Computed values

r²SCAN+rVV10 gives O₄WZn (space group C2/c) a monolayer ionization energy of 7.94 eV, a χ (monolayer) of 3.94 eV, a layer thickness d (between outermost atomic centres) of 4.42 Å, a basal spacing of the crystal of 6.19 Å and a shortest interlayer contact of 2.71 Å.
r2SCAN gives Cr₂K₂NpS₆ (space group C2/m) a Cr quadrupolar coupling constant CQ (absolute value) of 2.17 MHz and a highest pure quadrupole resonance frequency of chromium of 1.08 MHz.
r2SCAN predicts that Pd2AuSb (space group Fm-3m) has an electronic density of states N(EF) with SO coupling of 0.31 per eV per atom.
r²SCAN+U gives B₄CoO₇ (space group Cmcm) (calculated at 600 K) a median heat-carrier MFP of 29 nm, a median vg (heat carriers) of 5.3 km/s and a median lifetime of heat-carrying phonons of 5.1 ps.
HSE06 gives Ag₃CuSe₆Si₂ (space group P1) a highest Gamma-point phonon wavenumber of the calculated cell of 462.2 cm^-1 and an enthalpy of mixing ΔH_mix from the Cmc21 end members Cu₂SiSe₃ and Ag₂SiSe₃ of 5.805 meV atom⁻¹.
r2SCAN gives Mg₂ScSn (space group P4/mmm) an average interband contribution to Im(ε) in the 800–2500 nm range of 20.
r2SCAN gives B₂Ir₅Mg₂Zn (space group P4/mbm) a Zn quadrupolar coupling constant CQ (absolute value) of 3.79 MHz, a highest pure quadrupole resonance frequency of zinc of 1.14 MHz, a principal component of the electric field gradient at the boron site of 0.44 ×10²¹ V/m², a B quadrupolar coupling constant CQ (absolute value) of 0.435 MHz and a highest pure quadrupole resonance frequency of boron of 0.219 MHz.
r²SCAN+U predicts that CaFeV(P2O7)2 (space group P1) has an energy above the convex hull of 34 meV atom⁻¹ and a crystallographic density Dx of 3.01 g/cm^3.
r2SCAN gives Nb₅Ta₄Zr (space group P4/mmm) a formation energy per atom of 0.04 eV atom⁻¹.
r²SCAN+rVV10 with HSE06 band edges gives interstitial H in SrIn2P2 (space group P63/mmc) (in the growth that favours it most) (remark: further charges may be stable) a formation energy for EF in the middle of the band gap of 1.50 eV.
r²SCAN+U+rVV10 predicts that Cl₉Cs₃Cu₂Mn (space group P-3m1) has a Cu local moment of -0.42 μB and a Mn local moment of 4.25 μB.
HSE06 with spin–orbit coupling predicts that holes in As₄CdGa₂Sn (space group I-42m) has a peak τ-scaled power factor σS²/τ at room temperature under the constraint abs(S) ≥ 100 μV K⁻¹ of 5.7 ×10¹⁰ W/(m K² s) and a peak τ-scaled power factor σS²/τ at 600 K under the constraint abs(S) ≥ 100 μV K⁻¹ of 26 ×10¹⁰ W/(m K² s).
r²SCAN+rVV10 predicts that RbTbTe₃Zn (space group Cmcm) has a density-of-states mass of conduction electrons of 0.97 m0, a NC (300 K) of 2.4e+19 cm⁻³, an energy separation between the two lowest conduction bands of 0.22 eV, a hole effective mass of 0.44 m0, a valence-band density-of-states effective mass of 0.73 m0 and a hole effective density of states (Nv) at room temperature of 1.6e+19 cm⁻³.
r2SCAN gives AgInS₅Zn₃ (space group P1) a minimum Zn–S interatomic distance of 2.30 Å, a minimum In–S interatomic distance of 2.45 Å and a minimum Ag–S interatomic distance of 2.53 Å.
r2SCAN gives TiNbIn (space group P63/mmc) an imaginary part of the interband dielectric function at 3 eV of 16 and an imaginary part of the interband dielectric function at 5 eV of 5.8.
r²SCAN+rVV10 gives Ag₂MgSiTe₄ (space group I-4) a magnetic moment of 0.00 Bohr magnetons per atom.
r2SCAN predicts that InO₈RbSe₂ (space group R-3) has an effective mass of holes in the a–b plane of 5.6 m0 and a hole effective mass along [001] of 3.6 m0.
r²SCAN+U gives CoCuO₂Rb (space group Pbcn) a maximum local magnetic moment of 2.46 μB, a μ_0M_s of 0.00 T and a FM stabilisation energy against the most favourable competing order of -26 meV per magnetic atom.
r²SCAN shifted to the HSE06 gap predicts that CsO₈Se₂Y (space group P-3) has an ordinary refractive index at 589 nm of 1.62 and an index of refraction along c at a wavelength of 589 nm of 1.64.
HSE06 with spin–orbit coupling gives the Al₀.₆₈₇₅Ga₀.₃₁₂₅As₀.₁₈₇₅Sb₀.₈₁₂₅/InₓGa₁₋ₓAs (x = 0.8125) interface (substrate: GaSb(001)) a conduction-band offset (second layer minus the first layer) of -1.288 eV, a valence-band offset (first layer minus the second layer) of 0.173 eV, a calculated bandgap of the first layer of 1.337 eV and a calculated bandgap of the second layer of 0.221 eV.
r²SCAN+rVV10 gives orthorhombic KO(111) covered by face-centered cubic Pt(111) (remark: this method failed a lab check: work of separation) a W_sep of 0.743 J m-2.
r2SCAN predicts that MoV₇ (space group R-3m) has a ⟨q_Bader⟩(V) of 0.14 e and a ⟨q_Bader⟩(Mo) of -1.00 e.
r2SCAN gives CoGe₂Pd₃Si₂ (space group P4mm) (constrained to the PtPd₃Ge₂Si₂ lattice) a calculated band gap of 0.00 eV.
HSE06 predicts that 2H-AgAlO₂ has a calculated min. direct gap of 4.09 eV and a calculated energy gap including spin-orbit interaction of 2.84 eV. In experiments on AgAlO2 (orthorhombic β, Pna21), the band gap is 2.95 eV.